DFT results

r2SCAN meta-GGA predicts that Y8P4Se3 (C2/m) has an enthalpy of formation of -1.9 eV per atom.
r2SCAN+rVV10 predicts that Tl5PuSe4 (C2/m) has a conduction-band density-of-states effective mass of 0.91 m_e, an effective density of states in the conduction band at room temperature of 2.2e+19 cm^-3, an energy separation to the next conduction band of the same spin of 0.48 eV, a hole density-of-states effective mass of 21 m_e, a VB effective density of states at room temperature of 2.4e+21 cm^-3 and a ΔE to next VB (same spin) of 0.04 eV.
r2SCAN+DMFT at 600 K with a fixed double counting gives FeRhGa2 (Fm-3m) (double counting: fixed, bands: r2scan, kelvin: 600) a DMFT magnetic-ion character of the band-edge states (lesser of the two edge values, 0 if there is no gap or a broad band defines it) of 0.00 %.
r2SCAN meta-GGA gives Ca7Mg2N6 (C2/m) (at 300 kelvin) a cutoff frequency for 50% of the phonon heat transport in 100 nm grains of 120 cm^-1 and a cutoff frequency for 90% of the phonon heat transport in 100 nm grains of 318 cm^-1.
r2SCAN meta-GGA predicts that Ti3VZn2 (Cmmm) has a magnetic moment per atom of 0.0 μ_B/atom.
r2SCAN shifted to the HSE06 gap gives Bi3ZrNbO9 (P2_1) a refractive index at 589 nm normal to the ab plane of 2.35, a refractive index for 589 nm light polarised parallel to the b-axis of 2.37 and a refractive index na at 589 nm of 2.39.
BEEF-vdW predicts that Sn2SBr2 (R-3m) (remark: without LO-TO splitting) has an ω_max(Γ) of 200 cm^-1.
r2SCAN meta-GGA predicts that Ho3ScO6 (R-3) has an elastic tensor component C15 of 9.2 GPa.
GGA-PBEsol gives RuPtCuAl3 (Amm2) a cell volume per atom of 14 A^3/atom.
r2SCAN with HSE06 band edges gives Mg_{Al} in AgAlGe2O6 (C2/c) (remark: further charges may be stable) a zero-phonon line (ZPL) for electron capture at q = 0 of 1.73 eV, a Franck-Condon shift dFC for capture of an electron by a center of charge 0 of 0.87 eV, a mean phonon energy ħω for electron capture at q = 0 of 63 meV, a Huang–Rhys factor (lower bound) for electron capture in the 0 charge state of 13.8, a classical nonradiative multiphonon (NMP) barrier for electron capture in charge state 0 of 0.21 eV and a luminescence band maximum for radiative capture of an electron by the defect with charge 0 of 0.86 eV.
r2SCAN+rVV10 with HSE06 band edges gives a bcc Mo(110) contact on orthorhombic SrSnO3(010), coincidence cell 3 (remark: this method failed a lab check: a barrier's change between two metals on one substrate) a Schottky barrier Φn of 0.184 eV and a Schottky barrier Φp of 3.39 eV.
r2SCAN meta-GGA predicts that CaZnH4 (Cmcm) has a per-atom electron population of the occupied Zn(3d) states of 10, a band center ε_3d − E_VBM of occupied Zn states of -5.46 eV, a per-atom electron population of the occupied H(1s) states of 1.6 and a band center ε_1s − E_VBM of occupied H states of -2.19 eV.